Calculated properties

Ag2GeTe2Se (space group Cmc21) by r2SCAN+rVV10 (remark: without LO-TO splitting) => top optical phonon 244 cm-1
Ba2MnSe2F2 (space group P-4m2) by DFT-r2SCAN (remark: without LO-TO splitting) => top optical phonon 288 cm-1
rhombohedral AuAlO<sub>2</sub> (space group R3m) by MACE-MPA-0 (machine-learned potential) (remark: doubtful: it relaxed to a cell whose proportions differ from the given one's by over 8%; without LO-TO splitting) => top optical phonon 792 cm-1
SiH2 (space group P21/m) by r2SCAN+rVV10 (remark: without LO-TO splitting) => top optical phonon 2210 cm-1
Ni5FeCo4 (space group P4/mmm) by SevenNet-l3i5 (machine-learned potential) (remark: without LO-TO splitting) => top optical phonon 285 cm-1
monoclinic Hf<sub>2</sub>Se<sub>3</sub>S<sub>3</sub> (space group Pm) by r2SCAN+rVV10 (remark: without LO-TO splitting) => top optical phonon 522 cm-1
Ag2ZnF4 (space group Pbam) by DFT-r2SCAN (remark: without LO-TO splitting) => top optical phonon 430 cm-1
trigonal elemental selenium, shear strain of +1.12% between the [0001] and [1-100] directions by PET-MAD-S 1.6+D3(BJ) (machine-learned potential) (remark: without LO-TO splitting) => top optical phonon 221 cm-1; vs experimental value: unstrained Se (trigonal, P3121): highest zone-centre phonon 237 cm⁻¹ (A1 mode, Raman scattering)